Calculated properties

MgSO (R3m)
functional: MACE-MPA-0 (machine-learned potential)
cell volume (hexagonal axes, 9 atoms): 129.6 Å³
volume per atom: 14.40 Å³

ScOCl (scandium oxide chloride) (P4/nmm)
functional: r2SCAN+D4
volume of the conventional unit cell: 96.78 Å³
number of formula units Z: 2
volume per atom: 16.13 Å³

InGaSe2 (P4/mmm)
functional: PBEsol
unit cell volume: 89.70 Å³
number of formula units Z: 1

Hf$_4$SiC$_2$As (P-6m2)
functional: r2SCAN
cell volume (8 atoms): 125.2 Å³

SnGe$_2$N$_4$ (P2$_1$/m)
functional: r2SCAN
volume of the conventional unit cell (14 atoms): 192.5 Å³

Zr$_8$NiCu$_3$ (P4/mmm)
functional: r2SCAN
volume of the conventional unit cell (Z = 1): 229.2 Å³
volume per atom: 19.10 Å³

ScHfZr$_3$AlN$_2$ (P3m1)
functional: PBEsol
unit-cell volume: 134.3 Å³
number of formula units Z: 1
volume per atom: 16.79 Å³

LaNiC$_2$ (lanthanum nickel dicarbide) (Amm2)
functional: PBE
cell volume V (8 atoms): 112.1 Å³

rhombohedral yttrium oxide chloride
functional: r2SCAN
unit cell volume (hexagonal axes, Z = 6): 357.8 Å³

YCoFeGe$_2$ (I-4m2)
functional: PBEsol
cell volume: 154.3 Å³
number of formula units Z: 2

Sr$_2$ScO$_3$F (P4/nmm)
functional: r2SCAN
cell volume V (Z = 2): 210.6 Å³

BaTiO3 (Amm2)
functional: PBE
unit cell volume (10 atoms): 133.4 Å³

LuZr$_3$Al$_8$ (P3m1)
functional: N12
cell volume V (12 atoms): 213.4 Å³

Ga2Sn (Fd-3m)
functional: r2SCAN
unit-cell volume (24 atoms): 506.9 Å³

Y4Nb2Al3C3 (C2/c)
functional: r2SCAN
unit cell volume: 897.6 Å³
number of formula units Z: 4

TiSiO4 (C2)
functional: rigid-ion Morse (force field)
unit cell volume (24 atoms): 480.3 Å³
volume per atom: 20.01 Å³

Th$_2$Tc$_3$Ga (R-3m)
functional: PBEsol
unit-cell volume (hexagonal axes): 337.1 Å³
number of atoms in the cell: 18

Zr$_6$CoCu (I4/mmm)
functional: r2SCAN
unit cell volume (Z = 2): 320.2 Å³

Y$_2$NS (R3m)
functional: PET-OMat-S (machine-learned potential)
volume of the unit cell (hexagonal axes): 216.2 Å³
number of formula units Z: 3

TiMo2AlC2 (P63/mmc)
functional: SevenNet-0 (machine-learned potential)
unit cell volume: 147.3 Å³
number of atoms in the cell: 12
volume per atom: 12.28 Å³

lime (calcia)
functional: r2SCAN
volume of the unit cell (8 atoms): 111.2 Å³

Ti$_2$V$_2$CN (I-4m2)
functional: LDA
volume of the unit cell: 138.2 Å³
number of formula units Z: 2

YScB$_4$ (P6/mmm)
functional: HSE12
conventional cell volume (Z = 1): 65.61 Å³

Cu2ZnSnO4 (C2/m)
functional: r2SCAN+rVV10
unit cell volume: 196.5 Å³
number of formula units Z: 2

K$_3$NiOTe (P2$_1$)
functional: r2SCAN
volume of the conventional unit cell: 362.6 Å³
number of formula units Z: 2
volume per atom: 30.22 Å³

TaTi$_2$MoP$_4$ (Pmm2)
functional: PET-OMat-S (machine-learned potential)
cell volume V (8 atoms): 122.4 Å³
volume per atom: 15.29 Å³

GdRh2Si2 (I4/mmm)
functional: BEEF-vdW
cell volume: 167.8 Å³
number of atoms in the cell: 10

Ba$_3$BiO (Pm-3m)
functional: rMS-RPBEl
volume of the conventional unit cell (5 atoms): 165.5 Å³

PbSiS2Se2 (C2)
functional: LAK
volume of the unit cell: 352.3 Å³
number of atoms in the cell: 12

TaW$_4$Mo$_5$ (P4/mmm)
functional: PBEsol
unit cell volume: 156.4 Å³
number of atoms in the cell: 10
volume per atom: 15.64 Å³

NbTaC$_2$ (P4/mmm)
functional: r2SCAN
cell volume V: 44.79 Å³
number of formula units Z: 1

LaH3 (P63/mmc)
functional: PBEsol+D3(BJ)
unit cell volume (Z = 2): 92.16 Å³